DFT results

r2SCAN+rVV10 run on YS2Cl2 in P-1 finished: electron effective mass = 9.40 m_e
DFT-r2SCAN run on cadmium metavanadate in Pbcn, No. 60 finished: electron effective mass = 3.30 m_e
DFT-r2SCAN run on Ag2PdF8 in P2_1/c, No. 14 finished: electron effective mass = 3.10 m_e
DFT-r2SCAN run on KSbTeO6 in P312, No. 149 finished: electron effective mass = 0.53 m_e
DFT-r2SCAN run on La3YbO4Se3 in Amm2, No. 38 finished: electron effective mass = 15.00 m_e
DFT (LDA) run on MgZn5O6 in P31m, No. 157 finished: electron effective mass = 0.20 m_e
DFT-r2SCAN run on thortveitite-type YPS finished: electron effective mass = 0.57 m_e
DFT-r2SCAN run on IrF4 in Fdd2 finished: electron effective mass = 9.30 m_e
r2SCAN+rVV10 run on Ca6AsN2I3 in C2/m finished: electron effective mass = 0.61 m_e
DFT-PBEsol run on Mg6GeO8 in Fm-3m, No. 225, biaxially strained by +1.6% in the (001) plane, cell otherwise fixed finished: electron effective mass = 0.34 m_e
DFT-r2SCAN run on Sr2InTaO6 in C2/m, No. 12 finished: electron effective mass = 0.67 m_e
r2SCAN+rVV10 run on MgCd4Te5 in R3m finished: electron effective mass = 0.12 m_e